DFT results

- (AsF5)15(COF4) [Pm]: rev-vdW-DF2 magnetic moment 0.00 μB/formula unit
- nickel indium vanadium oxide Ni2InVO6 [R3]: PBE+U magnetic moment 0.00 μB/formula unit
- potassium tantalum tungsten oxide K2TaWO6 [Fm-3m]: PBE magnetic moment per formula unit 0.00 μB
- strontium molybdenum tungsten oxide Sr4MoWO8 [Cmmm]: r²SCAN (remark: another spin order may be lower) total spin moment per formula unit 2.00 μB
- double perovskite Ba2MnMoO6: MS2 (remark: other calculations of this phase find no net moment) magnetic moment per formula unit 4.99 μB
- CoAu2Ni2 [I4mm]: HSE06 (remark: another spin order may be lower) total magnetic moment per formula unit 3.74 μB
- zirconium chloride ZrCl4 [P2_12_12]: r²SCAN+rVV10 total spin moment per formula unit 0.00 μB
- strontium palladium hydride Sr2PdH4 [Pnma]: r²SCAN magnetic moment per formula unit 0.00 μB
- TiTaNi intermetallic [Fmmm]: r²SCAN magnetic moment 0.14 μB per formula unit
- CaYRh4 intermetallic [F-43m]: r²SCAN total magnetic moment 0.00 μB per formula unit
- Nb3Cu intermetallic [P4/nmm]: r²SCAN magnetic moment 0.00 μB/formula unit
- wurtzite GaP [P63mc]: PBEsol total spin moment per formula unit 0.00 μB